DFT results

formula  space group  method  result
Mg<sub>2</sub>Cd<sub>4</sub>Te<sub>3</sub>Se<sub>3</sub>  #1  HSE06  volume of the unit cell 374.9 Å³; number of formula units Z 1
LiCoNi<sub>2</sub>  #225  r2SCAN  volume of the conventional unit cell 172.8 Å³; number of formula units Z 4; volume per atom 10.80 Å³
Rb<sub>2</sub>ZnGeSe<sub>4</sub>  #121  PET-MAD-S 1.6 (machine-learned potential)  cell volume (Z = 2) 454.3 Å³; volume per atom 28.40 Å³
NiWO4  P2/c  PET-OMat-S (machine-learned potential)  unit cell volume (Z = 2) 134.5 Å³; volume per atom 11.21 Å³
NaLi<sub>3</sub>Be<sub>2</sub>S<sub>4</sub>  #8  PET-OMAD-S (machine-learned potential)  unit-cell volume 309.1 Å³; number of atoms in the cell 20; volume per atom 15.46 Å³
wurtzite AlN  P63mc  PBEsol+D3  unit cell volume (Z = 2) 41.66 Å³; volume per atom 10.41 Å³
LaMgNiN<sub>3</sub>  #11  r2SCAN  cell volume V 185.2 Å³; number of atoms in the cell 12
Ca<sub>2</sub>TiO<sub>4</sub>  #55  SevenNet-0 (machine-learned potential)  unit cell volume 174.5 Å³; number of atoms in the cell 14; volume per atom 12.47 Å³